Within HSE06, the (01-18) surface of GaAlAsP in R3m (ending in GaAlAsP over GaAlAsP, from the bulk band edges) is found to have a surface electron affinity of 3.6 eV.
Al2O14P4Sr in No. 2 (at T = 300 K) was studied in r2SCAN, where its frequency below which heat is carried in 100 nm grains (50%) equals 136 cm-1 and its frequency below which heat is carried in 100 nm grains (90%) equals 423 cm-1.
Mn2Na4RhS10Sc3 in No. 156 was studied in r2SCAN, where its largest atomic moment equals 4.07 μB, its magnetisation equals 0.00 T and its lead of parallel spins over the best other order equals -201 meV per magnetic atom.
Ca2Ga2Rh5Sb in No. 127 was studied in r2SCAN, where its electrons per atom (filled shells, Sb 5s) equals 1.5, its band centre from the Fermi level (filled shells, Sb 5s) equals -10.27 eV, its electrons per atom (filled shells, Sb 5p) equals 3.3 and its band centre from the Fermi level (filled shells, Sb 5p) equals -4.01 eV.
Within r²SCANh, LuNb8O48Sb7Ti8 in No. 1 is found to have a calculated band gap of 3.3 eV.
Within r2SCAN, GeO6SnTi in No. 163 is found to have a bulk over shear modulus of 1.94, a longitudinal sound speed of 8.00 km/s, a transverse sound speed of 4.42 km/s, a mean sound speed of 4.92 km/s, a Debye temperature of 670 K and a minimum lattice thermal conductivity of 2.0 W/(m K).
BrI2MnRb in No. 108 was studied in r²SCAN+U+rVV10, where its electron effective mass equals 1.10 m_e.
L11 CuNi was studied in r2SCAN, where its lowest optical phonon at the zone centre (negative if imaginary) equals 136.2 cm⁻¹.
Within HSE06 + spin-orbit coupling, conduction-band electrons in ordered Mg0.8Zn0.2Se in No. 160 is found to have a Seebeck coefficient at 600 K (doping 1e+18 per cm³) of -379 μV/K, a Seebeck coefficient at 600 K (doping 1e+19 per cm³) of -192 μV/K and a Seebeck coefficient at 600 K (doping 1e+20 per cm³) of -56 μV/K.
AuBrF6 in No. 4 was studied in r²SCAN + spin-orbit coupling, where its valence spin splitting equals 80 meV and its conduction spin splitting equals 0.00 meV.
Within r²SCAN+rVV10 with HSE06 band edges, BaCeO3(001)/Te(10-10) is found to have a valence offset (film less substrate) of -2.40 eV and a conduction offset (film less substrate) of 1.08 eV.
Within r²SCAN+rVV10, Au4Sb2Te3 in No. 12 is found to have an electrons per atom (filled shells, Au 5d) of 9.6, a band centre from the Fermi level (filled shells, Au 5d) of -4.71 eV, an electrons per atom (filled shells, Sb 5s) of 1.8, a band centre from the Fermi level (filled shells, Sb 5s) of -9.26 eV, an electrons per atom (filled shells, Sb 5p) of 3.2 and a band centre from the Fermi level (filled shells, Sb 5p) of -3.65 eV.